Computed values

Ti4NbC4 (I4/m); r²SCAN; phonon cutoff energy: 87 meV
YNi4Al (Cmmm); r²SCAN; phonon cutoff energy: 51 meV
ErIr3B2 (P6/mmm); r²SCAN; phonon cutoff energy: 91 meV
CaMgPd (Pnma); r²SCAN; phonon cutoff energy: 32 meV